Computed values

| formula | space group | theory | result |
|---|---|---|---|
| TiPt6Al | P4/mmm | DFT (r2SCAN) | calculated band gap 0.00 eV |
| BaSr3Ca4Bi4S2 | Amm2 | vdW-DF-cx | calculated smallest direct gap 0.719 eV |